DFT results

Co3ScB in #221; rSCAN; M_tot per f.u.: 1.11 μ_B
Cr2BiGeO8 in #65; r²SCAN+U; M_tot per f.u.: 5.00 μ_B